| Formula | Space group | Theory | Hole mass (harmonic mean over directions) [m_e] |
|---|---|---|---|
| AlGaMgS3Se | P1, #1 | LAK | 1.384 |